Computed values

r²SCAN gives bilayer calcium ruthenate in I4/mmm a unit-cell volume of 294.0 Å³ and a number of formula units Z of 2. MACE-MPA-0 (machine-learned potential) predicts that V2MoCr in Fm-3m has a unit-cell volume (Z = 4) of 215.9 Å³ and a volume per atom of 13.49 Å³. r²SCAN predicts that YSc₂Cu₂Ga₂ in R3̄m has a unit-cell volume (hexagonal axes) of 401.5 Å³ and a number of formula units Z of 3. PBEsol gives copper aluminum diselenide in P4₂/m a unit-cell volume (Z = 2) of 198.0 Å³ and a volume per atom of 24.74 Å³. PBEsol+U predicts that molybdenum trioxide in Cc has a unit-cell volume (Z = 4) of 218.1 Å³. HSE06 gives BaIrPb in P4/nmm a unit-cell volume (Z = 2) of 177.5 Å³. SevenNet-l3i5 (machine-learned potential) predicts that Nb2WCN2 in Amm2 has a unit-cell volume of 132.0 Å³, a number of formula units Z of 2 and a volume per atom of 11.00 Å³. r²SCAN predicts that barium platinate in P6₃mc has a unit-cell volume (10 atoms) of 156.5 Å³ and a volume per atom of 15.65 Å³. r²SCAN predicts that GaAl₂PAs₂ in Imm2 has a unit-cell volume (12 atoms) of 264.1 Å³. r²SCAN+rVV10 gives C₁₆H₁₁AgF₂N₃O₂P in P1̄ a unit-cell volume of 795.6 Å³ and a number of atoms in the cell of 72. r²SCAN gives CoNiCu10 in C2/m a unit-cell volume (24 atoms) of 272.8 Å³. r²SCAN gives BaSr2Te3 in P-3m1 a unit-cell volume of 238.5 Å³ and a number of atoms in the cell of 6. MACE-MPA-0 (machine-learned potential) gives CeRhAg₂In₃ in P4̄m2 a unit-cell volume of 165.3 Å³ and a number of atoms in the cell of 7. r²SCAN gives Ca₂AgIn in Fm3̄m a unit-cell volume of 428.5 Å³ and a number of atoms in the cell of 16. MACE-MPA-0 (machine-learned potential) predicts that Ce₂CoO₄ in I4/mmm has a unit-cell volume of 185.8 Å³ and a number of atoms in the cell of 14. SevenNet-l3i5 (machine-learned potential) gives NbPd₄ in I4/m a unit-cell volume of 157.6 Å³ and a number of atoms in the cell of 10. r²SCAN+rVV10 predicts that BaPb₃SnS₅ in R3m has a unit-cell volume (hexagonal axes) of 813.0 Å³ and a number of formula units Z of 3. PBE gives CsRh₂Se₂ in I4/mmm a unit-cell volume (Z = 2) of 247.3 Å³. r²SCAN predicts that CdAg3 in P63/mmc has a unit-cell volume of 143.7 Å³ and a number of formula units Z of 2. r²SCAN+SOC predicts that ThBi in P6₃/mmc has a unit-cell volume (4 atoms) of 140.7 Å³. r²SCAN+rVV10 gives Cs₂TlYCl₆ in P2₁/c a unit-cell volume of 691.0 Å³ and a number of atoms in the cell of 20. SevenNet-l3i5 (machine-learned potential) gives Pb₂CuO₂F₂ in I4/mmm a unit-cell volume (Z = 2) of 213.0 Å³. SOGGA11 predicts that SrZn₂P₂ in I4/mmm has a unit-cell volume (Z = 2) of 212.9 Å³ and a volume per atom of 21.29 Å³. r²SCAN predicts that SiB₃₈N₃₇ in P3 has a unit-cell volume of 824.6 Å³ and a number of atoms in the cell of 76. r²SCAN+rVV10 predicts that Ti2SbSe6 in C2/m has a unit-cell volume of 436.7 Å³, a number of formula units Z of 2 and a volume per atom of 24.26 Å³. PET-MAD (a learned potential that was trained on r²SCAN), at its own relaxed structure and not DFT's gives L12 TaRh₃ in Pm3̄m a unit-cell volume of 57.88 Å³ and a number of formula units Z of 1. MACE-MPA-0 (machine-learned potential) gives YAsO3 in R3m a unit-cell volume (hexagonal axes) of 269.3 Å³, a number of formula units Z of 3 and a volume per atom of 17.95 Å³. WC predicts that TlGa₂ in I4/mmm has a unit-cell volume (Z = 2) of 130.3 Å³. SevenNet-0 (machine-learned potential) gives HfZr2TiO8 in P-4m2 a unit-cell volume of 134.3 Å³ and a number of formula units Z of 1. HSE06+D3 predicts that InGaS3 in P-3m1 has a unit-cell volume (Z = 2) of 215.2 Å³. rev-vdW-DF2 gives demicheleite-(I) (bismuth sulfoiodide) in Pnma a unit-cell volume of 370.4 Å³ and a number of atoms in the cell of 12. PBEsol gives HgZnSSe in R3m a unit-cell volume (hexagonal axes) of 286.5 Å³ and a number of atoms in the cell of 12.